VCoB (No. 63) by r²SCAN → quadrupole coupling size (Co) 14.4 MHz, highest NQR line (Co) 2.93 MHz, field gradient Vzz (B) 0.08 ×10²¹ V/m², field gradient's asymmetry (B) 0.10, quadrupole coupling size (B) 0.076 MHz, highest NQR line (B) 0.038 MHz
YHIBr (R3m) by r²SCAN+rVV10 → quadrupole coupling size (Br) 24.5 MHz, highest NQR line (Br) 12.2 MHz
C₂H₅Li₂NO₆S (No. 33) by r²SCAN+rVV10 → quadrupole coupling size (S) 1.88 MHz, highest NQR line (S) 0.963 MHz
Cs₂SnSb₂S₆ (No. 147) by r²SCAN+rVV10 → quadrupole coupling size (S) 21.3 MHz, highest NQR line (S) 11.8 MHz
Ta₂NiRu (No. 139) by r²SCAN → quadrupole coupling size (Ni) 2.78 MHz, highest NQR line (Ni) 1.39 MHz, field gradient Vzz (Ru) -0.55 ×10²¹ V/m², field gradient's asymmetry (Ru) 0.00, quadrupole coupling size (Ru) 6.14 MHz, highest NQR line (Ru) 1.84 MHz
YPdCuGe₂ (No. 119) by r²SCAN → quadrupole coupling size (Ge) 21.3 MHz, highest NQR line (Ge) 3.54 MHz
KZnScS3 (Cmcm) by r²SCAN → quadrupole coupling size (Zn) 10.1 MHz, highest NQR line (Zn) 3.02 MHz, field gradient Vzz (Sc) 2.59 ×10²¹ V/m², field gradient's asymmetry (Sc) 0.21, quadrupole coupling size (Sc) 13.8 MHz, highest NQR line (Sc) 2.94 MHz
KAgZnS₂ (No. 67) by r²SCAN+rVV10 → quadrupole coupling size (S) 4.71 MHz, highest NQR line (S) 2.47 MHz
Rb2PuHCl6 (P-1) by r²SCAN+U → quadrupole coupling size (H) 0.043 MHz, highest NQR line (H) 0.032 MHz
PbRhIO₆ (No. 149) by r²SCAN → quadrupole coupling size (I) 124 MHz, highest NQR line (I) 37.1 MHz, field gradient Vzz (O) -13.1 ×10²¹ V/m², field gradient's asymmetry (O) 0.95, quadrupole coupling size (O) 8.09 MHz, highest NQR line (O) 2.16 MHz
Na₃La₂ScSe₆ (No. 12) by r²SCAN+rVV10 → quadrupole coupling size (Sc) 2.26 MHz, highest NQR line (Sc) 0.478 MHz
Sr₃Pd₄Zn₄ (No. 217) by r²SCAN → quadrupole coupling size (Pd) 100 MHz, highest NQR line (Pd) 30.1 MHz, field gradient Vzz (Zn) -7.78 ×10²¹ V/m², field gradient's asymmetry (Zn) 0.00, quadrupole coupling size (Zn) 23.0 MHz, highest NQR line (Zn) 6.89 MHz
Na₂PtI₆ (No. 148) by r²SCAN+rVV10 → quadrupole coupling size (I) 1311 MHz, highest NQR line (I) 393 MHz
LaVSi₃ (No. 194) by r²SCAN → quadrupole coupling size (V) 1.15 MHz, highest NQR line (V) 0.247 MHz, field gradient Vzz (Si) 1.12 ×10²¹ V/m², field gradient's asymmetry (Si) 0.89
LiIO₃ (No. 33) by r²SCAN → quadrupole coupling size (I) 886 MHz, highest NQR line (I) 266 MHz
Li₃LaSe₃ (No. 148) by r²SCAN → quadrupole coupling size (La) 13.7 MHz, highest NQR line (La) 2.94 MHz, field gradient Vzz (Se) 3.16 ×10²¹ V/m², field gradient's asymmetry (Se) 0.29
Pd₃Zn₃Al (No. 166) by r²SCAN → quadrupole coupling size (Zn) 20.2 MHz, highest NQR line (Zn) 6.07 MHz, field gradient Vzz (Al) 2.81 ×10²¹ V/m², field gradient's asymmetry (Al) 0.00, quadrupole coupling size (Al) 9.97 MHz, highest NQR line (Al) 2.99 MHz
AuSCl (No. 2) by r²SCAN+rVV10 → quadrupole coupling size (Cl) 54.9 MHz, highest NQR line (Cl) 27.4 MHz
CrPO₄·H₂O (No. 15) by r²SCAN+U → quadrupole coupling size (H) 0.139 MHz, highest NQR line (H) 0.106 MHz, field gradient Vzz (P) -1.63 ×10²¹ V/m², field gradient's asymmetry (P) 0.68
BaBe₂MnCl₈ (No. 148) by r²SCAN+U → quadrupole coupling size (Be) 0.041 MHz, highest NQR line (Be) 0.020 MHz, field gradient Vzz (Mn) -0.72 ×10²¹ V/m², field gradient's asymmetry (Mn) 0.00, quadrupole coupling size (Mn) 5.73 MHz, highest NQR line (Mn) 1.72 MHz
SrPd₄B (No. 62) by r²SCAN → quadrupole coupling size (B) 0.641 MHz, highest NQR line (B) 0.339 MHz
SrNiPtAl₅ (No. 44) by r²SCAN → quadrupole coupling size (Ni) 4.75 MHz, highest NQR line (Ni) 2.65 MHz
ScHf3Zr3 (P63/m) by r²SCAN → quadrupole coupling size (Hf) 669 MHz, highest NQR line (Hf) 136 MHz, field gradient Vzz (Zr) 6.25 ×10²¹ V/m², field gradient's asymmetry (Zr) 0.69, quadrupole coupling size (Zr) 26.6 MHz, highest NQR line (Zr) 7.41 MHz
CuNiMnO₄ (No. 74) by r²SCAN+U → quadrupole coupling size (Ni) 10.6 MHz, highest NQR line (Ni) 5.40 MHz, field gradient Vzz (Mn) -2.98 ×10²¹ V/m², field gradient's asymmetry (Mn) 0.38, quadrupole coupling size (Mn) 23.8 MHz, highest NQR line (Mn) 6.94 MHz
Zr5TiGa3 (P63/mcm) by r²SCAN → quadrupole coupling size (Ga) 13.1 MHz, highest NQR line (Ga) 6.53 MHz
LaCeCuS₄ (No. 11) by r²SCAN → quadrupole coupling size (Cu) 21.2 MHz, highest NQR line (Cu) 11.8 MHz
LiBC₄N₄ (No. 215) by r²SCAN → quadrupole coupling size (N) 4.12 MHz, highest NQR line (N) 3.09 MHz
C₁₁H₁₁NO₅Zn (No. 2) by r²SCAN+rVV10 → quadrupole coupling size (Zn) 16.8 MHz, highest NQR line (Zn) 5.01 MHz
BaInMoF₆ (No. 147) by r²SCAN+U → quadrupole coupling size (Mo) 1.54 MHz, highest NQR line (Mo) 0.462 MHz
BaLaSe₂ (No. 166) by r²SCAN+rVV10 → quadrupole coupling size (La) 8.42 MHz, highest NQR line (La) 1.80 MHz, field gradient Vzz (Se) -0.16 ×10²¹ V/m², field gradient's asymmetry (Se) 0.00
CaMnRhAs2 (I-4m2) by r²SCAN → quadrupole coupling size (Mn) 11.8 MHz, highest NQR line (Mn) 3.50 MHz, field gradient Vzz (Rh) 3.24 ×10²¹ V/m², field gradient's asymmetry (Rh) 0.31, field gradient Vzz (As) -12.4 ×10²¹ V/m², field gradient's asymmetry (As) 0.48
Ti₂CrIn (No. 123) by r²SCAN → quadrupole coupling size (Cr) 17.8 MHz, highest NQR line (Cr) 8.92 MHz, field gradient Vzz (In) -4.72 ×10²¹ V/m², field gradient's asymmetry (In) 0.00, quadrupole coupling size (In) 88.1 MHz, highest NQR line (In) 14.7 MHz